{"formula": "rutile NiF2", "xc": "PBE+U", "unit cell volume (Z = 2) [Å³]": 70.54, "volume per atom [Å³]": 11.76}
{"formula": "TiBe2", "sg": "P6/mmm", "xc": "r²SCAN", "cell volume (3 atoms) [Å³]": 34.08, "volume per atom [Å³]": 11.36}
{"formula": "Ru2Pt2GeSi3", "sg": "Pm", "xc": "PET-OMat-S (machine-learned potential)", "unit cell volume [Å³]": 118.1, "number of formula units Z": 1}
{"formula": "HfTaRu2O8", "sg": "C2/m", "xc": "r²SCAN", "cell volume V [Å³]": 274.2, "number of formula units Z": 2}
{"formula": "Ga3PAs2", "sg": "I-4m2", "xc": "SevenNet-0+D3(BJ) (machine-learned potential)", "unit cell volume [Å³]": 262.4, "number of formula units Z": 2, "volume per atom [Å³]": 21.86}
{"formula": "Li4SrSe2Br2", "sg": "P4/mmm", "xc": "PBEsol", "unit cell volume [Å³]": 224.4, "number of atoms in the cell": 9}
{"formula": "TlInSe2", "sg": "R3m", "xc": "PET-MAD-S 1.6 (machine-learned potential)", "conventional cell volume (hexagonal axes) [Å³]": 326.7, "number of formula units Z": 3, "volume per atom [Å³]": 27.23}
{"formula": "Ag3Cu3In2", "sg": "Pm", "xc": "PET-OMat-S (machine-learned potential)", "unit cell volume [Å³]": 132.9, "number of formula units Z": 1}
{"formula": "Be3Mg3S5Te", "sg": "P3m1", "xc": "r2SCAN+SOC", "conventional cell volume (12 atoms) [Å³]": 238.3, "volume per atom [Å³]": 19.86}
{"formula": "hexagonal-diamond Ge", "sg": "P63/mmc", "xc": "r²SCAN", "unit cell volume (4 atoms) [Å³]": 91.52}
{"formula": "MgZnSe2", "sg": "Cm", "xc": "PBEsol", "unit-cell volume [Å³]": 388.0, "number of atoms in the cell": 16}
{"formula": "K2FeNiF6", "sg": "Pbam", "xc": "PBE+U", "cell volume [Å³]": 280.6, "number of atoms in the cell": 20, "volume per atom [Å³]": 14.03}
{"formula": "HfMn2Al4", "sg": "I4/mmm", "xc": "MACE-MPA-0 (machine-learned potential)", "unit-cell volume [Å³]": 209.6, "number of atoms in the cell": 14}
{"formula": "rock-salt TaC", "sg": "Fm-3m", "xc": "PBE", "volume of the conventional unit cell [Å³]": 88.70, "number of formula units Z": 4}
{"formula": "K2FeO4", "sg": "C2/m", "xc": "r²SCAN", "unit cell volume (Z = 4) [Å³]": 461.7}
{"formula": "TiCrRh6", "sg": "P4/mmm", "xc": "r²SCAN", "unit cell volume [Å³]": 110.0, "number of formula units Z": 1}
{"formula": "Y6AuTe2", "sg": "Pnma", "xc": "r2SCAN+rVV10", "unit-cell volume [Å³]": 1025, "number of atoms in the cell": 36, "volume per atom [Å³]": 28.47}
{"formula": "monoclinic Ba2CuSi2O7", "xc": "r2SCAN+U", "unit cell volume [Å³]": 721.4, "number of formula units Z": 4}
{"formula": "Hg5Se4S", "sg": "R3m", "xc": "r2SCAN+rVV10", "conventional cell volume (hexagonal axes) [Å³]": 849.0, "number of formula units Z": 3}
{"formula": "Pt5AgSi", "sg": "P4/mmm", "xc": "SG4", "cell volume V (7 atoms) [Å³]": 107.1}
{"formula": "Ta2TiC3", "sg": "P-3m1", "xc": "r²SCAN", "cell volume V (Z = 1) [Å³]": 65.06}
{"formula": "Y2Ir3Si5", "sg": "Ibam", "xc": "r²SCAN", "volume of the conventional unit cell (Z = 4) [Å³]": 660.0}
{"formula": "Sc2O3", "sg": "Pbcn", "xc": "PBEsol", "volume of the conventional unit cell [Å³]": 222.7, "number of atoms in the cell": 20, "volume per atom [Å³]": 11.13}
{"formula": "BaAgPb6", "sg": "P4/mmm", "xc": "PBEsol", "unit cell volume [Å³]": 259.7, "number of formula units Z": 1}